First-principles data

Calculations on BiSSbTe2 (R3m) with r2SCAN+rVV10 yield an isochoric heat capacity CV at T = 50 K of 65.5 J/(mol K), an isochoric heat capacity CV at T = 100 K of 101.5 J/(mol K), an isochoric heat capacity CV at T = 200 K of 118.0 J/(mol K), an isochoric heat capacity CV at T = 298 K of 121.5 J/(mol K), an isochoric heat capacity CV at T = 600 K of 124.0 J/(mol K) and an isochoric heat capacity CV at T = 1000 K of 124.5 J/(mol K).

With harmonic phonons (r2SCAN+U, with PBEsol+U's Born charges), we obtain for GeNi4O8Ti (F-43m) a lattice vibrational entropy at 298 K from r²SCAN+U harmonic phonons of 237 J/(mol K), a harmonic isochoric heat capacity at 298 K from r2SCAN with a Hubbard U correction of 262 J/(mol K), a lowest vibrational frequency among modes that double the unit cell (r2SCAN with Hubbard U, negative for an unstable mode) of 115 cm-1, an ω_upper/ω_lower of the lowest-lying phonon gap (r2SCAN+U, 1 if none) of 1.27, a r2SCAN+U maximum zone-center phonon frequency without the nonanalytic correction of 772 cm-1 and a largest imaginary phonon frequency (r2SCAN+U, reported as negative, 0 if none) of 0 cm-1.

With DFT (r2SCAN), we obtain for CaO4Sc2 (Cmcm) a vib. entropy (50 K) of 3.5 J/(mol K), a vib. entropy (100 K) of 20.3 J/(mol K), a vib. entropy (200 K) of 72.1 J/(mol K), a vib. entropy (298 K) of 121.1 J/(mol K), a vib. entropy (600 K) of 227.5 J/(mol K) and a vib. entropy (1000 K) of 312.9 J/(mol K).

With DFT (r2SCAN), we obtain for FeNbP (Pnma) a ΔE_hull of 0.0 meV/atom, an E_coh of 5.61 eV/atom, a DOS at the Fermi level of 0.26 per eV per atom, a bare electronic specific heat coefficient γ of 1.83 mJ/(mol K²) and a mass density of 7.91 g/cm3.

Calculations on InNb2 (I4/mmm) with PBEsol+DMFT yield a γ of 6.303 mJ/(mol K²).

With PBEsol+DMFT, we obtain for Fe2InS2 (I4/mmm) a γ of 4.600 mJ/(mol K²).

With PBEsol+DMFT, we obtain for AgCo2Ni (P2_1/m) a γ of 112.92 mJ/(mol K²).

With DFT (r2SCAN), we obtain for Sc4Au3Ge (R-3m) a ΔE_hull of 57 meV/atom, an E_coh of 4.61 eV/atom, a DOS at the Fermi level of 0.50 per eV per atom, a bare electronic specific heat coefficient γ of 9.44 mJ/(mol K²), a mass density of 9.05 g/cm3 and a ΔEf with SOC of -0.849 eV/atom.

With r2SCAN+U, we obtain for AgCrF6Mg (P-31c) a vib. entropy (50 K) of 23.4 J/(mol K), a vib. entropy (100 K) of 67.5 J/(mol K), a vib. entropy (200 K) of 151.2 J/(mol K), a vib. entropy (298 K) of 219.6 J/(mol K), a vib. entropy (600 K) of 360.0 J/(mol K) and a vib. entropy (1000 K) of 471.6 J/(mol K).

Calculations on EuNi5P3 (Cmcm) with DFT (r2SCAN) yield a ΔE_hull of 0.0 meV/atom, an E_coh of 4.77 eV/atom, a DOS at the Fermi level of 0.54 per eV per atom, a bare electronic specific heat coefficient γ of 11.43 mJ/(mol K²) and a mass density of 7.55 g/cm3.

With r2SCAN+rVV10, we obtain for HgP2 (P6_3/mmc) a vib. entropy (50 K) of 33.6 J/(mol K), a vib. entropy (100 K) of 59.7 J/(mol K), a vib. entropy (200 K) of 95.7 J/(mol K), a vib. entropy (298 K) of 120.9 J/(mol K), a vib. entropy (600 K) of 169.8 J/(mol K) and a vib. entropy (1000 K) of 207.0 J/(mol K).

With PET-OMAD-S (machine-learned potential), we obtain for BaAg2Se2 (I4/mmm) an entropy at 298.15 K of 242.70 J/(mol K).

Calculations on TiAl3 (P63/mmc) with DFT (r2SCAN) yield a ΔE_hull of 90 meV/atom, an E_coh of 4.22 eV/atom, a DOS at the Fermi level of 0.54 per eV per atom, a bare electronic specific heat coefficient γ of 5.12 mJ/(mol K²) and a mass density of 3.43 g/cm3. Experimentally, TiAl3 (I4/mmm) has a density of 3.4 g/cm³.

Calculations on In5SrZn2 (Immm) with DFT (r2SCAN) yield a ΔE_hull of 76 meV/atom, an E_coh of 2.29 eV/atom, a DOS at the Fermi level of 0.35 per eV per atom, a bare electronic specific heat coefficient γ of 6.64 mJ/(mol K²) and a mass density of 6.59 g/cm3.

With DFT (PBEsol), we obtain for half-Heusler GeNiTi a linear CTE α_avg (300 K) of 7.988 ppm/K, a macroscopic Grüneisen parameter at 300 K of 1.498, a constant-pressure heat capacity (Cp) at 300 K of 68.31 J/(mol K) and an entropy at 298.15 K of 76.20 J/(mol K).

Calculations on 6R-Se2Ta with r2SCAN+rVV10 yield a vib. entropy (50 K) of 11.4 J/(mol K), a vib. entropy (100 K) of 36.0 J/(mol K), a vib. entropy (200 K) of 76.8 J/(mol K), a vib. entropy (298 K) of 104.1 J/(mol K), a vib. entropy (600 K) of 154.8 J/(mol K) and a vib. entropy (1000 K) of 192.9 J/(mol K).

With DFT (r2SCAN), we obtain for Au12Cu3Zn (P4/mmm) a ΔE_hull of 16 meV/atom, an E_coh of 3.44 eV/atom, a DOS at the Fermi level of 0.28 per eV per atom, a bare electronic specific heat coefficient γ of 10.6 mJ/(mol K²), a mass density of 16.74 g/cm3 and a ΔEf with SOC of -0.060 eV/atom.

With DFT (r2SCAN), we obtain for YAg2Al2 (P4/nmm) a ΔE_hull of 53 meV/atom, an E_coh of 3.75 eV/atom, a DOS at the Fermi level of 0.46 per eV per atom, a bare electronic specific heat coefficient γ of 5.40 mJ/(mol K²) and a mass density of 6.02 g/cm3.

Calculations on glassy GeSbTeSe (atomic ratio Ge:Sb:Te:Se = 13:17:59:11) with r2SCAN+rVV10 (remark: a learned potential made the glass) yield a phonon contribution to the entropy at 300 K of 5.82 k_B per atom and a zero-point energy (ZPE) of 19.0 meV/atom.

With PBEsol+DMFT, we obtain for a (100) film of FeIr2Rh (about 8 Å thick ({110} on the underlying tetragonal axes), with Ru for the outermost Fe) a γ of 28.612 mJ/(mol K²).

Calculations on Cu3MoSe4 (P-43m) with PBEsol+DMFT yield a γ of 27.176 mJ/(mol K²).

Calculations on LaPdSi (Fdd2) with PBEsol+DMFT yield a γ of 3.963 mJ/(mol K²).

With DFT (r2SCAN), we obtain for CrNb2Si2 (P4/mbm) a ΔE_hull of 21 meV/atom, an E_coh of 5.68 eV/atom, a DOS at the Fermi level of 0.43 per eV per atom, a bare electronic specific heat coefficient γ of 5.10 mJ/(mol K²) and a mass density of 6.47 g/cm3.

Calculations on Na5PuO6 (C2/m) with DFT (r2SCAN) yield a vib. entropy (50 K) of 18 J/(mol K), a vib. entropy (100 K) of 66 J/(mol K), a vib. entropy (200 K) of 176 J/(mol K), a vib. entropy (298 K) of 268 J/(mol K), a vib. entropy (600 K) of 456 J/(mol K) and a vib. entropy (1000 K) of 605 J/(mol K).

With DFT (r2SCAN), we obtain for MgMn10N8 (C2/m) a ΔE_hull of 66 meV/atom, an E_coh of 4.38 eV/atom, a DOS at the Fermi level of 0.35 per eV per atom, a bare electronic specific heat coefficient γ of 15.6 mJ/(mol K²) and a mass density of 5.81 g/cm3.

With r2SCAN+rVV10, we obtain for glassy Si21.9Na12.1B6.5O59.5 (remark: a learned potential made the glass) a phonon contribution to the entropy at 300 K of 2.01 k_B per atom and a zero-point energy (ZPE) of 97.5 meV/atom.

Calculations on Ba2Sr (I4/mmm) with DFT (r2SCAN) yield a ΔE_hull of 1 meV/atom, an E_coh of 1.97 eV/atom, a DOS at the Fermi level of 0.74 per eV per atom, a bare electronic specific heat coefficient γ of 5.28 mJ/(mol K²) and a mass density of 3.13 g/cm3.

Calculations on Ba6S8Zr (Fm-3m) with r2SCAN+rVV10 yield an isochoric heat capacity CV at T = 50 K of 129 J/(mol K), an isochoric heat capacity CV at T = 100 K of 252 J/(mol K), an isochoric heat capacity CV at T = 200 K of 334 J/(mol K), an isochoric heat capacity CV at T = 298 K of 356 J/(mol K), an isochoric heat capacity CV at T = 600 K of 369 J/(mol K) and an isochoric heat capacity CV at T = 1000 K of 372 J/(mol K).

With r2SCAN+rVV10, we obtain for amorphous Ta70Hf17Ti13 oxide (remark: a learned potential made the glass) a phonon contribution to the entropy at 300 K of 2.42 k_B per atom and a zero-point energy (ZPE) of 71.5 meV/atom.

Calculations on Al3BaPd (Cmcm) with DFT (r2SCAN) yield a ΔE_hull of 67 meV/atom, an E_coh of 3.88 eV/atom, a DOS at the Fermi level of 0.37 per eV per atom, a bare electronic specific heat coefficient γ of 4.30 mJ/(mol K²) and a mass density of 4.83 g/cm3.

With DFT (r2SCAN), we obtain for Ba3In2Pd4 (C2/m) a ΔE_hull of 12 meV/atom, an E_coh of 3.70 eV/atom, a DOS at the Fermi level of 0.47 per eV per atom, a bare electronic specific heat coefficient γ of 9.90 mJ/(mol K²) and a mass density of 7.19 g/cm3.

Calculations on CaFe2LaO6 (P2_1/m) with r2SCAN+U yield a ΔE_hull of 8 meV/atom, a DOS at the Fermi level of 0.05 per eV per atom, a bare electronic specific heat coefficient γ of 1.3 mJ/(mol K²) and a mass density of 5.57 g/cm3.